Calculated properties

Ba2BiTaO6 in P21/c, no. 14 / GGA-PBEsol / unit cell volume (Z = 2): 308.5 Å³
Zn2Sc3GaO8 in R-3m / r²SCAN+D3(BJ) / cell volume (hexagonal axes): 477.8 Å³ / number of formula units Z: 3
ZnGeN2 in R3m, no. 160 / rev-vdW-DF2 / volume of the conventional unit cell (hexagonal axes): 140.1 Å³ / number of atoms in the cell: 12
wurtzite-derived ZnSiN2 / r²SCAN / volume of the unit cell: 164.5 Å³ / number of atoms in the cell: 16 / volume per atom: 10.28 Å³
BaSrTiTcO6 in F-43m, no. 216 / r²SCANh / volume of the conventional unit cell: 499.6 Å³ / number of atoms in the cell: 40
Ba6Pd2Ag in P-31m, no. 162 / r²SCAN / volume of the unit cell: 424.3 Å³ / number of formula units Z: 1 / volume per atom: 47.15 Å³
Pb2InS2Cl in P3m1, no. 156 / r²SCAN+rVV10 / unit cell volume: 168.0 Å³ / number of atoms in the cell: 6
CaLa2Ag5Au in Amm2, no. 38 / PET-OMat-S (machine-learned potential) / unit cell volume: 445.9 Å³ / number of formula units Z: 2
Sm3FeO6 in Cmc21, no. 36 / PBE+U / unit-cell volume: 585.2 Å³ / number of atoms in the cell: 40
Pd3Cl8 in R-3m, no. 166 / r²SCAN / volume of the conventional unit cell (hexagonal axes): 792.7 Å³ / number of formula units Z: 3 / volume per atom: 24.02 Å³
In3AlN4 in Pmmm, no. 47 / GGA-PBE / cell volume: 95.88 Å³ / number of formula units Z: 1
thiogallate-type CdAl2S4 / r²SCAN+rVV10 / unit cell volume (Z = 2): 312.5 Å³ / volume per atom: 22.32 Å³
YBiCl6 in P-6 / r²SCAN+D4 / cell volume: 196.0 Å³ / number of atoms in the cell: 8
SrPbSn2O6 in R3, no. 146 / GGA-PBEsol / unit-cell volume (hexagonal axes, Z = 3): 449.3 Å³ / volume per atom: 14.98 Å³
FeCoNi in P3m1, no. 156 / GGA-PBEsol / unit cell volume: 31.88 Å³ / number of formula units Z: 1 / volume per atom: 10.63 Å³
ScSbTe3 in Fddd, no. 70 / HSE / unit cell volume: 2627 Å³ / number of formula units Z: 16
ScTaO4 in P21 / GGA-PBEsol / volume of the unit cell: 129.7 Å³ / number of atoms in the cell: 12 / volume per atom: 10.81 Å³
Ca3Al2As4 in C2/c, no. 15 / r²SCAN / unit cell volume: 871.0 Å³ / number of atoms in the cell: 36 / volume per atom: 24.19 Å³
Al2ZrS5 in Cmcm / r²SCAN+rVV10 / volume of the unit cell: 777.0 Å³ / number of atoms in the cell: 32 / volume per atom: 24.28 Å³
Sr2Pt2Zn15 in R-3m / r²SCAN / cell volume (hexagonal axes): 938.8 Å³ / number of formula units Z: 3
HfAu2Zn8 in Immm / r²SCAN / volume of the conventional unit cell (22 atoms): 351.3 Å³
Ca24Mg7SnO32 in Fmmm, no. 69 / r²SCAN0 / unit-cell volume (Z = 4): 3274 Å³
TiNbC2 in P4/mmm, no. 123 / MACE-MPA-0 (machine-learned potential) / cell volume V (4 atoms): 43.20 Å³
Ga4P2AsSb in Cm / PET-MAD-S 1.6 (machine-learned potential) / conventional cell volume (16 atoms): 366.3 Å³ / volume per atom: 22.89 Å³